Simulation summary

Crystal  Space group  Method  γs [J m-2]  Work function [eV]
Heusler ScPd2Sn  Fm-3m  r2SCAN, for its lowest face  1.21  4.01